HLE17 run on P4SSc5 (I4/mmm, #139) finished: N(E) within ~0.2 eV of EF = 0.228 states/eV per atom
r2SCAN run on FeMgY (C2/m, #12) finished: average spin moment ms per Fe site including the moments it induces = 1.95 μB
Boltzmann equation in r2SCAN+rVV10 run on AsPdSe (Pbcn, #60), temperature: 300 finished: lattice thermal conductivity (κxx + κyy + κzz)/3 at 300 K (r2SCAN, BTE) = 11.29 W/(m K), lowest directional κL at 300 K (r2SCAN, phonon BTE) = 1.94 W/(m K), ratio of maximum to minimum directional lattice thermal conductivity at 300 K from the Boltzmann transport equation with the r2SCAN functional = 9.16, mean relative phonon linewidth at 300 K (BTE, r2SCAN) = 0.58 %, fraction of the phonon thermal conductivity carried by interband tunneling at 300 K (r2SCAN BTE) = 1.12 %
r2SCAN run on Ir (Fm-3m), In migration by the vacancy mechanism, fcc, on Ir's site, paired with a vacancy of Ir finished: migration barrier in all three dimensions = 2.83 eV, highest transition-state energy among solute hops = 0.80 eV, Q (diffusion) = 4.08 eV, energy required to form a vacancy = 1.58 eV, dopant–vacancy binding energy (positive for a bound pair) = 0.33 eV
r2SCAN run on CeEr2Na3S6 (C2/m, #12) finished: volume per atom = 23.0 A^3/atom
HSE06+BSE run on BSiSbN4 (R3) finished: binding energy of the first direct exciton = 0.867 eV, excitation energy of the lowest-lying bright excitonic state = 3.407 eV, n at 589 nm including e–h interaction = 2.094
r2SCAN with its own U and V run on Fe2MgO4 (Imma, #74), DFT+U geometry obtained with the r2SCAN functional finished: spin moment per Fe atom = 4.00 μB; vs observed: Fe2MgO4 (spinel, Fd-3m): ordered moment 2.48 μB (for Fe, Fe3+ on octahedral B site, 14 mol% Mg on A sites, neutron diffraction)
r2SCAN run on Ge2SbSc6Se3 (C2/m, #12) finished: Sb 5s electron count per atom (filled states) = 1.6, Sb 5s-band center vs. EF (occupied states) = -9.95 eV, Sb 5p electron count per atom (filled states) = 4.0, Sb 5p-band center vs. EF (occupied states) = -2.91 eV, Se 4p electron count per atom (filled states) = 4.8, Se 4p-band center vs. EF (occupied states) = -4.58 eV
MACE-MPA-0 (machine-learned potential) run on CaCu4O6Pb (Pmm2, #25) finished: Hill-averaged shear modulus GH = 24.38 GPa, VRH Young's modulus = 63.87 GPa, Poisson's ratio (Hill) = 0.310, polycrystalline longitudinal sound velocity = 3.827 km/s, shear sound speed (polycrystalline) = 2.009 km/s, Debye temperature (elastic) = 279.7 K
r2SCAN+rVV10 run on Ba3Se2Te (P-3m1, #164) finished: G = 21.7 GPa, tensile modulus = 54.6 GPa, transverse contraction ratio = 0.26, crystal density = 5.04 g/cm^3, bulk modulus B = 37.6 GPa, A^U = 1.2
r2SCAN run on Zr5Al2Sn (I4/mcm) finished: mean Bader charge on zirconium atoms = 0.88 e, mean Bader charge on aluminum atoms = -1.27 e, mean Bader charge on tin atoms = -1.86 e
r2SCAN+rVV10 with HSE06 band edges run on Se2Si (I4/mcm, #140), P incorporated on the Si sublattice finished: (0/+) defect level above the top of the valence band = 1.06 eV, (0/+) defect level below the bottom of the conduction band = 1.44 eV, (-/0) defect level above the top of the valence band = 1.72 eV, (-/0) defect level below the bottom of the conduction band = 0.78 eV
r2SCAN run on CuInPuS3 (Cmcm, #63) finished: electron effective mass = 9.00 m₀
r2SCAN run on As2O6Sr (P63/mcm, #193) finished: wavenumber of the highest-lying longitudinal polar phonon = 780 cm-1
r2SCAN+rVV10 run on AsBiGaSr2 (P21/m, #11) finished: calculated energy band gap = 0.00 eV
r2SCAN+rVV10 run on C4H18B12 (C2/c) finished: elastic modulus c11 = 23.1 GPa, elastic modulus c12 = 1.7 GPa, elastic modulus c13 = 7.0 GPa, elastic modulus c22 = 18.8 GPa, elastic modulus c23 = 2.2 GPa, elastic modulus c33 = 17.8 GPa